Calculated properties

MgAg8In2 (C2/m, No. 12), (1 0 0)-oriented surface, film 21.5 angstroms in thickness by r2SCAN => E_surf 0.85 J m-2
zircon-type erbium phosphate, Ca-for-Er substitution (CaEr) by r2SCAN with HSE06 band edges (remark: further charges may be stable) => zero-phonon line for electron capture in charge state 0 6.88 eV, Franck–Condon relaxation energy on electron trapping by the 0 charge state 1.26 eV, average phonon energy for electron capture in charge state 0 78 meV, HR factor S, lower limit (e⁻ capture, charge state 0) 16.2, classical barrier height Eb for radiationless electron capture at defect charge 0 6.28 eV, free-to-bound emission peak (radiative electron capture, initial q = 0) 5.62 eV
Zr8ZnN4 (P-1, No. 2) by r2SCAN => average DOS within approximately ±0.4 eV of the Fermi level 0.541 states/eV per atom
Mg3MnS4 (P2/c) by r2SCAN => stiffness coefficient c46 -2.0 GPa
Rb4As2O7 (C2, No. 5) by r2SCAN => heat of formation -1.81 eV per atom
AgSO3F (silver fluorosulfate) (P21, No. 4) by r2SCAN => stiffness coefficient c44 5.5 GPa, stiffness coefficient c55 5.9 GPa, stiffness coefficient c66 11.7 GPa, stiffness coefficient c15 -1.3 GPa, stiffness coefficient c25 -2.4 GPa, stiffness coefficient c35 -1.0 GPa
ordered Ga0.8Al0.2Sb (R3m, No. 160), antisite Ga on the Al sublattice (GaAl), in the growth limit that most favours this defect by r2SCAN+rVV10 with HSE06 band edges => formation energy at the VBM for charge state 0 -0.02 eV
La5Sb4S (I4/m, No. 87), 121Sb Mössbauer spectrum by r2SCAN+rVV10 => Sb Mössbauer shift δ (w.r.t. InSb) 1.07 mm/s, quadrupolar coupling constant at the Sb nucleus 0.20 mm/s, antimony electric field gradient (Vzz) -0.46 ×10²¹ V/m², antimony electric field gradient (EFG) asymmetry parameter 0.05
Cu2SiO4 (I-42d, No. 122), +1.6% (001) biaxial strain, out-of-plane dimension fixed by PBEsol (remark: doubtful) => E_strained − E_unstrained 5.795 meV per atom, avg. in-plane stress (+ = tension) 4.852 GPa
PdCu3Zn (C2/m, No. 12) by r2SCAN => spectral width of the hyperbolic regime 0.00 eV, average interband dielectric loss factor ε″ over the 800–2500 nm band 17
Ti2YS (R3m) by BEEF-vdW => heat of formation -0.55 eV per atom
Al5As4Bi (I-4) by DD-r2SCANH => theoretical lowest direct bandgap 2.326 eV
Ag2CdSiTe4 (I-42m, No. 121) by HSE06 => theoretical minimum vertical gap between the valence and conduction bands 1.11 eV, theoretical band gap in the presence of spin-orbit coupling 0.88 eV
SrAl2(PO4)2F2 (P212121, No. 19) by HSE06 => theoretical minimum vertical gap between the valence and conduction bands 7.52 eV, theoretical band gap in the presence of spin-orbit coupling 7.49 eV
TlSnBrF2 (P21/m, No. 11) by r2SCAN+rVV10 => volume 24.0 Å3/atom
DyScSb (P4/nmm), (100) surface, ending in DyScSb over DyScSb by r2SCAN+rVV10 => E_surf 1.38 J m-2
Al2NP (R3m), -4.5% biaxial strain in the (0001) plane by r2SCAN (remark: without LO-TO splitting) => highest phonon wavenumber at q = 0 (without LO–TO splitting) 669 1/cm
ScNiZnIn (F-43m, No. 216) by r2SCAN => volume-normalized absorption cross section of a small nanosphere in water (400–700 nm) 14 μm²/μm³, volume-normalized absorption cross section of a small nanosphere in water (700–1350 nm) 4.8 μm²/μm³
Sr2Zn17 (R-3m, No. 166) by r2SCAN => heat of formation -0.19 eV per atom
Pd4Sn (Fdd2, No. 43) by r2SCAN => number of electrons in occupied 4d states per Pd atom 9.4, occupied Pd 4d band centre relative to EF -2.67 eV, number of electrons in occupied 5s states per Sn atom 1.3, occupied Sn 5s band centre relative to EF -8.19 eV, number of electrons in occupied 5p states per Sn atom 2.5, occupied Sn 5p band centre relative to EF -4.07 eV
Bi2Si3O9 (P63/m, No. 176), Sn-for-Bi substitution (SnBi) by r2SCAN with HSE06 band edges => zero-phonon line for electron capture in charge state 0 2.73 eV, Franck–Condon relaxation energy on electron trapping by the 0 charge state 1.16 eV, average phonon energy for electron capture in charge state 0 66 meV, HR factor S, lower limit (e⁻ capture, charge state 0) 17.6, classical barrier height Eb for radiationless electron capture at defect charge 0 0.54 eV, free-to-bound emission peak (radiative electron capture, initial q = 0) 1.58 eV
B2 NdMg by r2SCAN => volume-normalized absorption cross section of a small nanosphere in water (400–700 nm) 19 μm²/μm³, volume-normalized absorption cross section of a small nanosphere in water (700–1350 nm) 4.8 μm²/μm³
NbRhSn (F-43m) by r2SCAN with spin–orbit coupling (remark: The undoped crystal's own electrons and holes change the coefficient by 10 μV/K or more up to 10¹⁹ per cm³ at 900 K, and the second set's often at heavier doping and lower temperature too. Those values hang on the gap, and on giving electrons and holes the same relaxation time. HSE06 gives these bands a gap of 1.28 eV) => intrinsic conductivity normalised by the relaxation time τ at 600 K 0.0033 ×10¹⁸ per Ω m s, intrinsic conductivity normalised by the relaxation time τ at 900 K 0.11 ×10¹⁸ per Ω m s
SmNiGe (Pnma, No. 62) by r2SCAN => worst-axis ρ0λ 21.6 ×10⁻¹⁶ Ω m²